Simulation summary

crystal  space group  method  K0 [GPa]
Ti2NbCN2  #139  PET-OMat-S (machine-learned potential)  271